Simulation summary

| Crystal | Space group | Functional | Result |
|---|---|---|---|
| GaAlNAs | R3m | PBE | unit-cell volume (hexagonal axes, Z = 3) 198.9 Å³ |
| HfSn$_2$ | #63 | MS2 | conventional cell volume (Z = 4) 262.1 Å³ |